Calculations on antisite Rh on the Ag sublattice in delafossite RhAgO₂ with HSE06 hybrid DFT yield a transition level ε(0/+1) measured from the VBM of 0.23 eV, a transition level ε(0/+1) measured down from the CBM of 1.88 eV, a transition level ε(-1/0) measured from the VBM of 1.54 eV and a transition level ε(-1/0) measured down from the CBM of 0.56 eV.
With HSE06 hybrid DFT, we obtain for a F dopant on an O site in Ca₃SbBO₃ in P6₃/mmc a transition level ε(-1/+1) measured from the VBM of 2.56 eV and a transition level ε(-1/+1) measured down from the CBM of 0.34 eV.
With HSE06 hybrid DFT, we obtain for a N dopant on a Si site in NaSi in C2/c (site 8f at 0.06 0.2 0.69) a transition level ε(-1/+1) measured from the VBM of 1.24 eV and a transition level ε(-1/+1) measured down from the CBM of 0.43 eV.
Calculations on the Al–Ga complex (Al_Zr–Ga_Zr) in monoclinic ZrO₂ with PBE0 yield a transition level ε(-2/0) measured from the VBM of 2.04 eV.